First-principles data

| Crystal | Symmetry | System | Method | E(0/+) - E_VBM [eV] | E_CBM - E(0/+) [eV] | E(−/0) - E_VBM [eV] | E_CBM - E(−/0) [eV] | E(2−/−) - E_VBM [eV] | E_CBM - E(2−/−) [eV] |
|---|---|---|---|---|---|---|---|---|---|
| orthorhombic Cu3NbSe2S2 | Cmm2 | point defect Co_Nb | HSE06 | 0.10 | 2.21 | 0.49 | 1.83 | 1.92 | 0.40 |